r2SCAN+rVV10 run on Pb₃Se₂S in Pmmn, No. 59 finished: cell volume (12 atoms) = 336.4 Å³